First-principles data

Ge₃S₅Te (P3m1, No. 156) | rev-vdW-DF2 | volume of the conventional unit cell (Z = 1) 188.3 Å³
Pt₃Ca₂Ge₅ (Ibam, No. 72) | DFT (r2SCAN) | cell volume 756.4 Å³ | number of formula units Z 4 | volume per atom 18.91 Å³